Crystal & Symmetry & Theory & Result \\
\hline
hexagonal Lu$_2$O$_3$ & - & DFT-PBEsol & unit cell volume 62.87 Å³; number of atoms in the cell 5 \\
ordered NbAs$_{0.5}$P$_{0.5}$ & Pc & MACE-MPA-0 (machine-learned potential) & unit cell volume 263.8 Å³; number of atoms in the cell 16; volume per atom 16.49 Å³ \\
Sn$_4$Pt$_3$NiLa$_2$ & P$\bar{4}$m2 & DFT-r2SCAN & unit cell volume (Z = 1) 222.7 Å³ \\
TiIrRhGa & I-4m2 & DFT-r2SCAN & unit cell volume 113.4 Å³; number of formula units Z 2; volume per atom 14.17 Å³ \\
ordered Mg$_{0.75}$Hg$_{0.25}$Se$_{0.25}$S$_{0.25}$Te$_{0.5}$ & P3m1 & DFT-PBEsol & unit cell volume (8 atoms) 232.0 Å³ \\
Pb$_2$W & P6$_2$22 & DFT-PBE & unit cell volume 205.2 Å³; number of atoms in the cell 9 \\
Pd$_4$FeTa & Cmmm & MACE-MPA-0 (machine-learned potential) & unit cell volume (Z = 2) 181.0 Å³ \\
Al$_2$CoIr$_2$FeZr$_2$ & P$\bar{4}$m2 & MACE-MPA-0 (machine-learned potential) & unit cell volume 121.3 Å³; number of atoms in the cell 8 \\
Pb$_2$Ba$_7$Li$_2$P$_{12}$O$_{40}$ & P$\bar{1}$ & vdW-DF-cx & unit cell volume (Z = 1) 877.7 Å³ \\
α-Ta$_2$SrO$_6$ & - & DFT-HSE06 & unit cell volume 474.8 Å³; number of formula units Z 4 \\
TmZn2 & Imma & DFT-r2SCAN & unit cell volume 226.1 Å³; number of formula units Z 4 \\
Mo$_2$SiO$_7$ & P1 & r2SCAN+rVV10 & unit cell volume 1001 Å³; number of atoms in the cell 80; volume per atom 12.51 Å³ \\
AlSc$_2$N$_3$ & P2$_1$/m & PET-OMAD-S (machine-learned potential) & unit cell volume 122.7 Å³; number of formula units Z 2 \\
Ta$_2$Ni$_2$MgO$_8$ & C2/c & PBE+U & unit cell volume (52 atoms) 586.0 Å³ \\
hexagonal GeO$_2$ & - & WC & unit cell volume (Z = 3) 118.1 Å³; volume per atom 13.13 Å³ \\
Zr$_3$S$_4$Te$_2$ & P$\bar{3}$m1 & DFT (LDA) & unit cell volume (Z = 1) 210.7 Å³; volume per atom 23.41 Å³ \\